Simulation summary

Compound & Space group & Theory & Remark & Excess enthalpy over a mechanical mixture of P63mc ZrOTe and P63mc ZrOS [meV/atom] \\
\hline
Zr4O4TeS3 & Cm & SevenNet-0 (machine-learned potential) & doubtful: it includes the strain energy of another functional's geometry & 3.629 \\